GGA-PBE gives K2PdBi2 (Cmcm) a density of 5.86 g cm⁻³, a signed distance to the hull of all other phases (positive above) of 83 meV atom⁻¹, an atomization energy per atom of 2.41 eV/atom and a N(EF) of 0.61 per eV per atom. r²SCAN gives NiEu2LiN2 (Pmmm) a heat of formation of -0.81 eV/atom. r²SCAN gives PbMg3 (Pm-3m) a magnetization M of 0.00 Bohr magnetons per atom. r²SCAN gives OsRuTiSi (F-43m) a density of 11.39 g cm⁻³, a signed distance to the hull of all other phases (positive above) of -3 meV atom⁻¹ and an atomization energy per atom of 6.78 eV/atom. GGA-PBEsol gives NiMoWNb (F-43m) a volume per atom of 14.8 A^3/atom. r²SCAN gives RhCa (Pm-3m) a density of 6.10 g cm⁻³, a signed distance to the hull of all other phases (positive above) of 130 meV atom⁻¹, an atomization energy per atom of 4.02 eV/atom and a N(EF) of 0.53 per eV per atom. PBE+D3(BJ) gives an ultrathin sheet of VTeSe (parallel bilayer, Se-on-Te stacking) (remark: doubtful) a N(E) within ~0.2 eV of EF of 0.330 states/eV per atom and a near-EF spin polarization of -20.28 %. constrained RPA (on PBEsol's bands without spin) predicts that TcTiLaKO6 (P1) (bands: pbesol) has a constrained-RPA on-site interaction U for the frontier d manifold of 1.9 eV, an intra-atomic exchange parameter J_cRPA for the frontier d states of 0.23 eV, a U/W for the frontier d manifold in the constrained random-phase approximation of 1.18 and a ratio of the intersite electron-transfer energy cost to the hopping-induced orbital broadening of 1.55. r²SCAN+rVV10 gives Co2AsO4F (I41/amd) a max. atomic moment of 2.56 Bohr magnetons, a saturation magnetic polarisation Js of 0.00 T and a ferromagnetic stabilization energy relative to the lowest competing magnetic order of -17 meV per magnetic atom. r²SCAN+U predicts that sodium manganese dioxide (I41/amd) has a max. AM spin splitting of 0.30 eV and a mean altermagnetic spin-splitting energy ⟨ΔE⟩ of 0.079 eV. r²SCAN+rVV10 gives WPb2SrO6 (R3) a volume per atom of 15.0 A^3/atom. vdW-DF2 gives strontium nitride chloride (R-3m) a lowest zone-center optical phonon frequency (negative if imaginary) of 104.3 1/cm. GGA-PBEsol gives lanthanum scandate (P-6m2) (1.5 GPa) (remark: without LO-TO splitting) a highest phonon wavenumber at q = 0 (without LO–TO splitting) of 660 1/cm. r²SCAN gives BeMnNaGe2 (P4/nmm) a max. atomic moment of 3.74 Bohr magnetons, a saturation magnetic polarisation Js of 0.00 T, a magnitude of the spin polarization at the Fermi level of 0.0 % and a ferromagnetic stabilization energy relative to the lowest competing magnetic order of -146 meV per magnetic atom. r²SCAN predicts that Be2CuNi2Hf (Cmmm) has a density of 9.09 g cm⁻³, an atomization energy per atom of 4.86 eV/atom and a N(EF) of 0.58 per eV per atom. GGA-PBEsol predicts that AlNbC2 (P3m1) has a bulk modulus of 191 GPa. r²SCAN+rVV10 predicts that TlTcO4 (P21/c) has a density of 6.05 g cm⁻³, a signed distance to the hull of all other phases (positive above) of -126 meV atom⁻¹ and an atomization energy per atom of 4.87 eV/atom. PBE+U predicts that SnTiPbBaO6 (F-43m) has an electron effective mass m* of 0.44 m_e. r²SCAN+rVV10 predicts that CsLuCdTe3 (Cmcm) has a calculated Kane energy EP of the lowest direct interband transition of 0.03 eV and a calculated offset of the absorption edge above Eg of 0.40 eV. r²SCAN predicts that In2Si3B2O10 (Fdd2) has a density of 3.49 g cm⁻³, a signed distance to the hull of all other phases (positive above) of 74 meV atom⁻¹ and an atomization energy per atom of 5.98 eV/atom. r²SCAN+rVV10 gives ordered LiIn0.5Ga0.5O2 (Pc) a magnetization M of 0.00 Bohr magnetons per atom. GGA-PBEsol gives K3AuO (Pm-3m) (-1.5% biaxial strain in the (001) plane, other dimensions held) (remark: doubtful) a direction-averaged hole mass mh (harmonic mean) of 1.828 m_e. r²SCAN gives RhH2 (Pnnm) a heat of formation of 0.04 eV/atom. As measured, GaP (F-43m) at ambient pressure has a smallest direct gap of 2.76 eV (E0 transition). GGA-PBEsol predicts that zinc-blende gallium phosphide (F-43m) (1 GPa) has a calculated Eg (direct) of 1.881 eV.